First-principles data

1. Mn3Co4Ge [I4/mmm], u: 5.0, j: 0.61, double counting: fixed, bands: r2scan, kelvin: 480: r²SCAN+DMFT at 480 K with U = 5 eV, J = 0.61 eV and a fixed double counting, paramagnetic paramagnet's gap by DMFT 0.0 eV, paramagnet's largest lasting local moment along one axis by DMFT 2.96 μB, largest instantaneous local moment along one axis by DMFT 3.25 μB
2. Mn1 Sn4 [I4/mmm, #139]: r²SCAN+DMFT at 600 K with a fixed double counting, paramagnetic paramagnet's gap by DMFT 0.0 eV, instantaneous local moment by DMFT 3.181 μB, lasting local moment by DMFT 2.90 μB
3. Ca3 Ge6 Pd20 [Fm-3m, #225]: PBEsol+DMFT at 600 K with a fixed double counting, paramagnetic paramagnet's gap by DMFT 0.0 eV, mass enhancement by DMFT 1.00, electronic heat capacity coefficient γ by DMFT, per formula unit 15.9 mJ/(mol K²), instantaneous local moment by DMFT 0.661 μB, lasting local moment by DMFT 0.00 μB
4. Au1 Ni1 Pd2 [P4/mmm, #123], u: 4.7, double counting: fixed, kelvin: 600: PBEsol+DMFT at 600 K with U = 4.7 eV and a fixed double counting, paramagnetic paramagnet's gap by DMFT 0.0 eV, mass enhancement by DMFT 1.70, electronic heat capacity coefficient γ by DMFT, per formula unit 34.0 mJ/(mol K²), paramagnet's largest lasting local moment along one axis by DMFT 0.60 μB, largest instantaneous local moment along one axis by DMFT 1.10 μB
5. Cu1 N8 Ti4 Zn3 [P1, #1], double counting: following, bands: pbesol, kelvin: 600: PBEsol+DMFT at 600 K, paramagnetic paramagnet's gap by DMFT 0.0 eV, mass enhancement by DMFT 1.00, electronic heat capacity coefficient γ by DMFT, per formula unit 10.3 mJ/(mol K²), paramagnet's largest lasting local moment along one axis by DMFT 0.03 μB, largest instantaneous local moment along one axis by DMFT 0.41 μB
6. Co1 Sn8 [P-62m, #189]: PBEsol+DMFT at 600 K with a fixed double counting, paramagnetic paramagnet's gap by DMFT 0.0 eV, mass enhancement by DMFT 1.11, electronic heat capacity coefficient γ by DMFT, per formula unit 13.5 mJ/(mol K²), largest instantaneous local moment along one axis by DMFT 1.39 μB, paramagnet's largest lasting local moment along one axis by DMFT 0.17 μB
7. Al8 Co1 Fe4 Ni1 Pd2 [I4/mmm, #139], double counting: fixed, bands: pbesol, kelvin: 600: PBEsol+DMFT at 600 K with a fixed double counting, paramagnetic paramagnet's gap by DMFT 0.0 eV, mass enhancement by DMFT 2.10, electronic heat capacity coefficient γ by DMFT, per formula unit 44.4 mJ/(mol K²), paramagnet's largest lasting local moment along one axis by DMFT 0.97 μB, largest instantaneous local moment along one axis by DMFT 1.88 μB
8. C2 Pb1 Ti3 [P6_3/mmc, #194]: PBEsol+DMFT at 600 K with a fixed double counting, paramagnetic paramagnet's gap by DMFT 0.0 eV, mass enhancement by DMFT 1.13, electronic heat capacity coefficient γ by DMFT, per formula unit 5.6 mJ/(mol K²), largest instantaneous local moment along one axis by DMFT 1.56 μB, paramagnet's largest lasting local moment along one axis by DMFT 0.04 μB
9. Ti3Te2 [I4/mmm]: r²SCAN+DMFT at 600 K with a fixed double counting, paramagnetic paramagnet's gap by DMFT 0.0 eV, mass enhancement by DMFT 1.23, electronic heat capacity coefficient γ by DMFT, per formula unit 9.2 mJ/(mol K²), largest instantaneous local moment along one axis by DMFT 1.64 μB, paramagnet's largest lasting local moment along one axis by DMFT 0.20 μB
10. D019 Co3Pt: PBEsol+DMFT at 600 K with a fixed double counting, paramagnetic paramagnet's gap by DMFT 0.0 eV, mass enhancement by DMFT 2.32, electronic heat capacity coefficient γ by DMFT, per formula unit 75.3 mJ/(mol K²), largest instantaneous local moment along one axis by DMFT 1.69 μB, paramagnet's largest lasting local moment along one axis by DMFT 0.95 μB
11. Al3 Co2 Cu1 [P4/mmm, #123], double counting: fixed, bands: pbesol, kelvin: 600: PBEsol+DMFT at 600 K with a fixed double counting, paramagnetic paramagnet's gap by DMFT 0.0 eV, mass enhancement by DMFT 1.41, electronic heat capacity coefficient γ by DMFT, per formula unit 8.3 mJ/(mol K²), paramagnet's largest lasting local moment along one axis by DMFT 0.19 μB, largest instantaneous local moment along one axis by DMFT 1.32 μB
12. Co8 N1 [Fm-3m, #225]: r²SCAN+DMFT at 600 K with a fixed double counting, paramagnetic paramagnet's gap by DMFT 0.0 eV, largest instantaneous local moment along one axis by DMFT 1.64 μB, paramagnet's largest lasting local moment along one axis by DMFT 0.90 μB
13. Ge8 Ni1 Th4 [Pmm2, #25]: PBEsol+DMFT at 600 K with a fixed double counting, paramagnetic paramagnet's gap by DMFT 0.0 eV, mass enhancement by DMFT 1.02, electronic heat capacity coefficient γ by DMFT, per formula unit 8.8 mJ/(mol K²), instantaneous local moment by DMFT 1.001 μB, lasting local moment by DMFT 0.02 μB
14. C2 Li1 N4 Ti1 [Pbcn, #60], double counting: fixed, bands: r2scan, kelvin: 600: r²SCAN+DMFT at 600 K with a fixed double counting, paramagnetic paramagnet's gap by DMFT 0.0 eV, paramagnet's largest lasting local moment along one axis by DMFT 0.68 μB, largest instantaneous local moment along one axis by DMFT 1.44 μB
15. Al1 N2 Ti1 [P4/mmm, #123], double counting: fixed, bands: pbesol, kelvin: 600: PBEsol+DMFT at 600 K with a fixed double counting, paramagnetic paramagnet's gap by DMFT 0.0 eV, mass enhancement by DMFT 1.25, electronic heat capacity coefficient γ by DMFT, per formula unit 3.1 mJ/(mol K²), paramagnet's largest lasting local moment along one axis by DMFT 0.13 μB, largest instantaneous local moment along one axis by DMFT 1.45 μB
16. Ta2C [Pbcn]: PBEsol+DMFT at 600 K with a fixed double counting, paramagnetic paramagnet's gap by DMFT 0.0 eV, mass enhancement by DMFT 1.06, electronic heat capacity coefficient γ by DMFT, per formula unit 2.3 mJ/(mol K²), largest instantaneous local moment along one axis by DMFT 1.65 μB, paramagnet's largest lasting local moment along one axis by DMFT 0.00 μB [observed: Ta2C (hexagonal): band gap 0 eV (metallic, no gap)]
17. Ag1 Ni2 Pd4 [I4/mmm, #139], double counting: fixed, bands: pbesol, kelvin: 600: PBEsol+DMFT at 600 K with a fixed double counting, paramagnetic paramagnet's gap by DMFT 0.0 eV, mass enhancement by DMFT 1.98, electronic heat capacity coefficient γ by DMFT, per formula unit 66.2 mJ/(mol K²), paramagnet's largest lasting local moment along one axis by DMFT 0.67 μB, largest instantaneous local moment along one axis by DMFT 1.08 μB
18. P3 Ti5 [P6_3/mcm, #193]: PBEsol+DMFT at 600 K with a fixed double counting, paramagnetic paramagnet's gap by DMFT 0.0 eV, mass enhancement by DMFT 1.23, electronic heat capacity coefficient γ by DMFT, per formula unit 24.7 mJ/(mol K²), largest instantaneous local moment along one axis by DMFT 1.64 μB, paramagnet's largest lasting local moment along one axis by DMFT 0.23 μB
19. La1 Mg2 Ni9 [R-3m, #166]: r²SCAN+DMFT at 600 K with a fixed double counting, paramagnetic paramagnet's gap by DMFT 0.0 eV, largest instantaneous local moment along one axis by DMFT 0.98 μB, paramagnet's largest lasting local moment along one axis by DMFT 0.14 μB
20. Ni2 Pt3 [P4/m, #83], double counting: fixed, bands: pbesol, kelvin: 600: PBEsol+DMFT at 600 K with a fixed double counting, paramagnetic paramagnet's gap by DMFT 0.0 eV, mass enhancement by DMFT 1.53, electronic heat capacity coefficient γ by DMFT, per formula unit 31.4 mJ/(mol K²), paramagnet's largest lasting local moment along one axis by DMFT 0.33 μB, largest instantaneous local moment along one axis by DMFT 1.07 μB
21. Cr1 Si1 [P2_13, #198]: r²SCAN+DMFT at 600 K with a fixed double counting, paramagnetic paramagnet's gap by DMFT 0.0 eV, instantaneous local moment by DMFT 2.022 μB [observed: band gap 0 eV (metallic, no gap)]